Calculated properties

jervisite (NaScSi2O6) was studied in r2SCAN, where its distance to the next valence band equals 0.13 eV.

Ta2ZrAsP2 (Amm2, no. 38) was studied in PET-MAD-S 1.6 (machine-learned potential), where its lowest optical phonon at the zone centre (negative if imaginary) equals 128.4 cm⁻¹.

Within r2SCAN, LaRh2Al10 (Cmcm, no. 63) is found to have a colour CIELAB (L*) of 83, a colour CIELAB (a*) of 0.00, a colour CIELAB (b*) of 2 and a colour CIELAB (C*) of 2.

Zr6SiAs2 (P-62m, no. 189) (using the Zr6SiSb2 cell parameters) was studied in r2SCAN, where its bulk modulus equals 89 GPa.

Sc2InAl2N5 (R-3m, no. 166) ((0001) biaxial strain, ε = -2.4%) was studied in r2SCAN, where its lowest optical phonon at the zone centre (negative if imaginary) equals 106.6 cm⁻¹, its mean lattice thermal conductivity at 300 K equals 17.41 W/(m K), its lattice thermal conductivity across the c axis at 300 K equals 21.48 W/(m K), its lattice thermal conductivity along the c axis at 300 K equals 9.260 W/(m K) and its mean lattice thermal conductivity at 300 K with a single isotope of each element equals 17.42 W/(m K).

Within r²SCAN+rVV10, Zn4MnTe4Se (I-4) (at 300 K) is found to have a cubic forces at classical thermal displacements percent of harmonic of 22, a four phonon percent of heat carrying phonons scattering of 14 and a tunnelling percent of conductivity of 1.

Within r²SCAN+rVV10, C17H9Cl2NO3Pb (P-1) is found to have a volume of 11 Å³ per atom.

Within r²SCAN+rVV10, GaSiTe3 (C2/m, no. 12) is found to have a lowest optical phonon at the zone centre (negative if imaginary) of 51.44 cm⁻¹.

Pb7TeO13 (R3m, no. 160) was studied in r²SCAN shifted to the HSE06 gap, where its refractive index at long wavelengths equals 2.31, its electronic permittivity equals 5.34, its refractive index at 589 nm equals 2.45, its birefringence at long wavelengths equals 0.020, its birefringence at 589 nm equals 0.029 and its onset of direct absorption at 1 per μm equals 2.67 eV.

Tl5Sb2Br12 (C2/m) was studied in r²SCAN+rVV10, where its calculated band gap equals 0.2 eV.

Lu2GeTe (I-42d, no. 122) was studied in PBEsol, where its hole mass (harmonic mean over directions) equals 0.443 m_e.

Within r2SCAN, Zr3Mo4Ge2Si2 (Immm, no. 71) is found to have a formation energy of -0.6 eV per atom.

Within r²SCAN+rVV10, Na(110) deposited on Nb2AlC(10-10), coincidence cell 4 is found to have a work of separation of 0.949 J/m², a shortest distance across of 2.61 Å and a contact potential of -1.20 eV.

LuTiNO2 (I212121) was studied in r2SCAN (remark: without LO-TO splitting), where its highest zone-center phonon equals 883 cm⁻¹.

Within r2SCAN, Ca4Ni3Zn (Pmm2, no. 25) is found to have a field gradient Vzz (Zn) of -4.86 ×10²¹ V/m², a field gradient's asymmetry (Zn) of 0.96, a quadrupole coupling size (Zn) of 14.3 MHz and a highest NQR line (Zn) of 3.81 MHz.

Within PBEsol, Ti6GeSi2 (P-62m) is found to have a phonon-limited resistivity at 300 K of 39 μΩ cm.

Within r2SCAN, Sc4MgCu2Au (R-3m) is found to have an electrons per atom (filled shells, Sc 3d) of 2.0, a band centre from the Fermi level (filled shells, Sc 3d) of -1.65 eV, an electrons per atom (filled shells, Cu 3d) of 9.7, a band centre from the Fermi level (filled shells, Cu 3d) of -3.11 eV, an electrons per atom (filled shells, Au 5d) of 9.5 and a band centre from the Fermi level (filled shells, Au 5d) of -5.53 eV.

Na2FeSnF6 (P1, no. 1) was studied in r²SCAN+U shifted to the HSE06 gap, where its refractive index at long wavelengths equals 1.64, its electronic permittivity equals 2.68, its refractive index at 589 nm equals 1.68, its birefringence at long wavelengths equals 0.015, its birefringence at 589 nm equals 0.025 and its Abbe number equals 22.

Within r²SCAN shifted to the HSE06 gap, K2Tl2MnO6 (C2/m, no. 12) is found to have a calculated onset above band gap of 0.41 eV, an onset of direct absorption at 10 per μm of 3.45 eV, a direct absorption at 589 nm of 0.00 per μm and an efficiency of an ideal solar cell 0.5 μm thick by direct absorption of 4.6 %.

Sn2Pt2S3Se5 (Pm) was studied in r²SCAN+rVV10, where its volume equals 23 Å³ per atom.

Within r²SCAN with HSE06 band edges, substitutional La on the Sr site in scheelite-type strontium molybdate (I41/a, no. 88) (remark: further charges may be stable) is found to have a unpaired electrons (charge +1) of 0.00 and a unpaired electrons (charge 0) of 1.

Mg3P2 (P-3m1) was studied in r2SCAN, where its electron density of states mass equals 0.56 m_e, its effective density of conduction states at 300 K equals 1e+19 per cm³, its distance to the next conduction band equals 3.02 eV, its hole mass equals 0.43 m_e, its hole density of states mass equals 0.77 m_e and its effective density of valence states at 300 K equals 1.7e+19 per cm³.

KBa4Ti5O14F (P4/mmm) was studied in r2SCAN, where its hole mass (in the ab plane) equals 1.1 m_e.

monoclinic gallium(II) telluride was studied in r²SCAN+rVV10, where its magnetic moment equals 0.0 μB per atom.

NbNiB (Cmcm, no. 63) was studied in r2SCAN, where its rms displacement along one axis at 298 K (Nb) equals 0.050 Å, its rms displacement along one axis at 298 K (Ni) equals 0.078 Å and its rms displacement along one axis at 298 K (B) equals 0.062 Å.

Within r2SCAN, CaLaIr2Zn (Imm2) is found to have a formation energy of -0.6 eV per atom.

Within PBEsol, with HSE06's band energies, cadmium metagermanate ilmenite (R-3, no. 148) is found to have an acoustic phonons' share of the holes' resistance, to the nearest 5% of 0.00 %, a momentum relaxation time of holes of 5 fs, a hole mobility along c, where the crystal is tetragonal, trigonal or hexagonal of 3 cm²/(V s), a hole mobility from full matrix elements, along the best axis of 3 cm²/(V s), a size of the Seebeck coefficient with 10¹⁸ holes per cm³, by that model of 750 μV/K and a holes' density-of-states mass on HSE06's bands of 13.90 mₑ.

Within r²SCAN+rVV10, the WFeCl5 bilayer (remark: this method failed a lab check: normal stiffness) is found to have a normal stiffness of 51.7 GPa/nm.

Rh2Ir (I4/mmm) was studied in r2SCAN, where its unscreened plasma energy of free electrons equals 9.33 eV, its least unscreened plasma energy over polarisations equals 8.68 eV, its lowest plasmon equals 22.46 eV, its plasmonic quality −ε1/ε2 at 633 nm equals 0.91, its sunlight absorbed by an opaque piece equals 17 % and its daylight through a 10 nm film equals 9 %.

Within r²SCAN+rVV10, Nb2CS2 (P-3m1) is found to have an exfoliation energy of 25.7 meV/Å², an exfoliation energy of 48 meV/atom, a layer states at Fermi level of 0.29 per eV per atom, a layer work function of 5.79 eV and a layer thickness between outermost nuclei of 5.62 Å.

ZrTi2Nb2 (P2/c, no. 13) was studied in r2SCAN, where its field gradient Vzz (Zr) equals 7.16 ×10²¹ V/m², its field gradient's asymmetry (Zr) equals 0.47, its quadrupole coupling size (Zr) equals 30.5 MHz, its highest NQR line (Zr) equals 8.78 MHz, its field gradient Vzz (Ti) equals 2.43 ×10²¹ V/m² and its field gradient's asymmetry (Ti) equals 0.13.

VAu3Cu2 (P4/mmm, no. 123) was studied in PBEsol (remark: not the ground state; doubtful), where its lowest optical phonon at the zone centre (negative if imaginary) equals 56.32 cm⁻¹.